DFT results

Tl₂Te₃ (C2/c) by r²SCAN+rVV10 -> electron effective mass 0.22 m_0
In3AlSbPAs2 (Cm) by LAK -> electron effective mass 0.09 m_0
AgC₃N₂H₆S (P1̄) by r²SCAN+rVV10 -> electron effective mass 1.10 m_0
LaFCl2 (R3m), +0.5% uniaxial strain along [1-100] by rev-vdW-DF2 (remark: doubtful: the pseudopotential, basis or grid may have caused an error) -> electron effective mass 2.17 m_0
C₁₄H₁₄O₇Zn (P2₁) by r²SCAN+rVV10 -> electron effective mass 5.40 m_0
FrCsPb₂F₆ (Fm3̄m) by DFT (PBEsol) -> electron effective mass 0.41 m_0
TaP₂O₇ (P2₁) by r2SCAN meta-GGA -> electron effective mass 3.10 m_0
C₁₁H₁₂ClNO₄S (P1̄) by r²SCAN+rVV10 -> electron effective mass 7.80 m_0